DFT results

1. Tl₃OI in P6₃/mmc: r2SCAN+rVV10 field gradient Vzz (I) -12.3 ×10²¹ V/m², field gradient's asymmetry (I) 0.00, quadrupole coupling size (I) 205 MHz, highest NQR line (I) 61.4 MHz
2. hafnium silicon selenide in P4/nmm, neutral Va(Se), Se-rich: r2SCAN formation energy 3.98 eV
3. Ba₀.₄₇₆Pb₀.₅₂₄TiO₃ in P4mm, substitutionally disordered alloy: HSE06 calculated band gap with spin-orbit coupling 3.34 eV
4. Cu₂CaBaAs₂ in P-3m1: PBEsol density of states within about 0.2 eV of the Fermi level 0.149 states/eV per atom
5. Ga₄NP₂As in Pm: mTASK calculated band gap 0.00 eV
6. WRb₂Cl₆ (001) surface in C2/m, outermost layer RbCl₃, subsurface W, from the bulk band edges: HSE06 surface ionization energy 5.67 eV
7. Mn₂CrSbN in P4/mmm: r2SCAN elastic constant (C11) 167 GPa, elastic constant (C12) 58.5 GPa, elastic constant (C13) 48.6 GPa, elastic constant (C33) 178 GPa, elastic constant (C44) 47.7 GPa, elastic constant (C66) 54.3 GPa
8. MoSi2-type FeAl2 in I4/mmm: r2SCAN elastic constant C44 191.0 GPa, highest zone-centre vibration of the computed cell 486.3 cm⁻¹, Poisson's ratio (Hill average) 0.183, longitudinal speed of sound in a polycrystal 8.358 km/s, transverse speed of sound in a polycrystal 5.207 km/s, elastic Debye temperature 737.7 K
9. cesium calcium iodide (10-10) surface in R-3c, 10.0 Å film: HISS surface ionization energy 7.10 eV
10. PbCa2CuSi2O8 in P-3m1: PBEsol formation energy -2.36 eV/atom
11. OsCa₂H₆ in Fm-3m: r2SCAN rms displacement along one axis at 0 K (Ca) 0.049 Å, rms displacement along one axis at 0 K (Os) 0.030 Å, rms displacement along one axis at 0 K (H) 0.139 Å
12. silicon monotelluride in Cmc2₁, -3% biaxial strain in the (010) plane: r2SCAN+D3(BJ) lowest optical phonon at the zone centre (negative if imaginary) 56.76 cm⁻¹
13. Au₂Hf₃ in I4/mmm: r2SCAN bulk modulus 133 GPa
14. Li2CdGeO4 in Pmn21: HSE06 calculated least direct gap 4.36 eV, calculated band gap with spin-orbit coupling 4.21 eV, density 4.67 g/cm³, energy above competing phases -41 meV/atom
15. MnCd₄SeS₄ in I-4: r2SCAN+rVV10 nearest neighbours (Mn–S) 2.41 Å, nearest neighbours (Cd–S) 2.53 Å, nearest neighbours (Cd–Se) 2.63 Å
16. MgCa₃Te₄ (111) surface in P4/mmm, outermost layer half a layer of MgTe, subsurface CaTe: r2SCAN+rVV10 calculated gap at face 1.84 eV